C3H5N5 (P21/c) was studied in hybrid DFT (HSE06), where its calculated minimum vertical gap between the valence and conduction bands equals 5.10 eV and its calculated band gap including spin-orbit coupling equals 4.92 eV. Within DFT (r2SCAN), BaGaAlO4 (C2) is found to have an average volume per atom of 15.4 Å³/atom. The (10-11) surface of Pt2B (P63/mmc) (ending in B over Pt) was studied in DFT (r2SCAN), where its mean tensile surface stress (τ11 + τ22)/2 equals 2.6 N/m. A (0001) film of Co2AlGe2 (about 9 Å thick (on the ordered crystal's own axes), with Sn for the outermost Ge) was studied in rVV10, where its density of states within about 0.2 eV of the Fermi energy equals 0.700 states/eV per atom. GaAl2P3 (Imm2) was studied in DFT (r2SCAN), where its modulus of rigidity equals 53 GPa and its Young's modulus (Y) equals 134 GPa. Within DFT (r2SCAN), YAg3Zn8 (P3m1) is found to have a mean net atomic charge of Y from Bader analysis of 1.61 e, a mean net atomic charge of Ag from Bader analysis of -0.22 e and a mean net atomic charge of Zn from Bader analysis of -0.12 e. Sc3Ga5O12 (Ia-3d) was studied in DFT (r2SCAN), where its total (electronic + ionic) dielectric constant equals 21.4. AgSn2TeS3 (R-3m) was studied in r2SCAN + spin-orbit coupling (remark: The undoped crystal's own electrons and holes change the coefficient by 10 μV/K or more up to 10¹⁹ per cm³ at 300 K, up to 10²⁰ at 600 K and up to 10²¹ at 900 K, and the second set's often at heavier doping and lower temperature too. Those values, of which some even have their sign reversed, hang on the gap, and on giving electrons and holes the same relaxation time. r2SCAN usually makes a gap too narrow. HSE06 gives these bands a gap of 0.49 eV), where its undoped thermopower S at 300 K with relaxation time inversely proportional to the DOS equals -180 μV K⁻¹, its undoped thermopower S at 600 K with relaxation time inversely proportional to the DOS equals -116 μV K⁻¹ and its undoped thermopower S at 900 K with relaxation time inversely proportional to the DOS equals -96 μV K⁻¹. Within DFT (r2SCAN), Lu3Y13O24 (P1) is found to have a Lu 5d orbital occupancy per atom of 1.2, a lutetium 5d band centre (filled states only, valence band top at zero) of -2.11 eV, a Lu 4f orbital occupancy per atom of 14, a lutetium 4f band centre (filled states only, valence band top at zero) of -1.39 eV, an Y 4d orbital occupancy per atom of 1.2 and an yttrium 4d band centre (filled states only, valence band top at zero) of -2.08 eV. Cu2Ga2Se3S (C2) was studied in DFT (r2SCAN), where its total (electronic + ionic) dielectric constant equals 11.3. TlCuZrS3 (Cmcm) was studied in DFT (r2SCAN), where its zz component of the Tl electric-field-gradient tensor in its principal axis system equals -4.86 ×10²¹ V/m², its (Vxx − Vyy)/Vzz at the Tl site equals 0.13, its zz component of the Cu electric-field-gradient tensor in its principal axis system equals 0.50 ×10²¹ V/m², its (Vxx − Vyy)/Vzz at the Cu site equals 0.16, its modulus of the copper nuclear quadrupole coupling e²Qq/h equals 2.65 MHz and its Cu NQR frequency ν_NQR (highest line) equals 1.33 MHz. Within hybrid DFT (HSE06), K5CuSbAs (R3m) (remark: without LO-TO splitting) is found to have a highest phonon wavenumber at q = 0 (without LO–TO splitting) of 256 cm^-1.